HSE06 hybrid DFT gives electrons in DyAs (Fm-3m) a Seebeck coefficient at 900 K (doping 1e+18 per cm³) of -13 μV/K, a Seebeck coefficient at 900 K (doping 1e+19 per cm³) of -14 μV/K, a Seebeck coefficient at 900 K (doping 1e+20 per cm³) of -17 μV/K and a Seebeck coefficient at 900 K (doping 1e+21 per cm³) of -36 μV/K.
HSE06 + spin-orbit coupling predicts that electrons in In2AsP (I-42d) has a Seebeck coefficient at 900 K (doping 1e+18 per cm³) of -291 μV/K and a Seebeck coefficient at 900 K (doping 1e+19 per cm³) of -128 μV/K.
r²SCAN + spin-orbit coupling gives holes in the valence band of Mg₂ZnP₂ (P3m1, no. 156) a Seebeck coefficient at 900 K (doping 1e+18 per cm³) of 681 μV/K, a Seebeck coefficient at 900 K (doping 1e+19 per cm³) of 487 μV/K, a Seebeck coefficient at 900 K (doping 1e+20 per cm³) of 297 μV/K and a Seebeck coefficient at 900 K (doping 1e+21 per cm³) of 137 μV/K.
HSE06 + spin-orbit coupling predicts that electron transport in cubic thorium oxide has a Seebeck coefficient at 900 K (doping 1e+18 per cm³) of -884 μV/K, a Seebeck coefficient at 900 K (doping 1e+19 per cm³) of -686 μV/K, a Seebeck coefficient at 900 K (doping 1e+20 per cm³) of -487 μV/K and a Seebeck coefficient at 900 K (doping 1e+21 per cm³) of -290 μV/K.
r²SCAN + spin-orbit coupling predicts that holes in RbSr4(BO3)3 (Ama2) (remark: The holes are so heavy that they may hop rather than move in bands, which the calculation assumes) has a Seebeck coefficient at 900 K (doping 1e+18 per cm³) of 776 μV/K, a Seebeck coefficient at 900 K (doping 1e+19 per cm³) of 578 μV/K, a Seebeck coefficient at 900 K (doping 1e+20 per cm³) of 379 μV/K and a Seebeck coefficient at 900 K (doping 1e+21 per cm³) of 176 μV/K.
HSE06 + spin-orbit coupling predicts that electrons in ScAl2F9 (P-3m1) (remark: The electrons are so heavy that they may hop rather than move in bands, which the calculation assumes) has a Seebeck coefficient at 900 K (doping 1e+18 per cm³) of -907 μV/K, a Seebeck coefficient at 900 K (doping 1e+19 per cm³) of -709 μV/K, a Seebeck coefficient at 900 K (doping 1e+20 per cm³) of -510 μV/K and a Seebeck coefficient at 900 K (doping 1e+21 per cm³) of -310 μV/K.
r²SCAN + spin-orbit coupling gives electron transport in cubic perovskite RbHgF₃ (Pm3̄m, no. 221) (remark: The undoped crystal's own electrons and holes change the coefficient by 10 μV/K or more up to 10¹⁸ per cm³ at 900 K, and the second set's often at heavier doping and lower temperature too. Those values hang on the gap, and on giving electrons and holes the same relaxation time. r2SCAN usually makes a gap too narrow. HSE06 gives these bands a gap of 2.21 eV) a Seebeck coefficient at 900 K (doping 1e+18 per cm³) of -465 μV/K, a Seebeck coefficient at 900 K (doping 1e+19 per cm³) of -313 μV/K and a Seebeck coefficient at 900 K (doping 1e+20 per cm³) of -136 μV/K.
HSE06 + spin-orbit coupling predicts that electron transport in rubidium hydroxide (RbOH) (Cmc2₁, no. 36) has a Seebeck coefficient at 900 K (doping 1e+18 per cm³) of -521 μV/K, a Seebeck coefficient at 900 K (doping 1e+19 per cm³) of -325 μV/K and a Seebeck coefficient at 900 K (doping 1e+20 per cm³) of -145 μV/K.
HSE06 + spin-orbit coupling predicts that electrons in W7MoSe16 (P-6m2) has a Seebeck coefficient at 900 K (doping 1e+18 per cm³) of -718 μV/K, a Seebeck coefficient at 900 K (doping 1e+19 per cm³) of -521 μV/K, a Seebeck coefficient at 900 K (doping 1e+20 per cm³) of -326 μV/K and a Seebeck coefficient at 900 K (doping 1e+21 per cm³) of -148 μV/K.
HSE06 + spin-orbit coupling gives holes in the valence band of silver(I) sulfide (Ag₂S) (Cmcm, no. 63) a Seebeck coefficient at 900 K (doping 1e+18 per cm³) of 771 μV/K, a Seebeck coefficient at 900 K (doping 1e+19 per cm³) of 573 μV/K, a Seebeck coefficient at 900 K (doping 1e+20 per cm³) of 376 μV/K and a Seebeck coefficient at 900 K (doping 1e+21 per cm³) of 187 μV/K.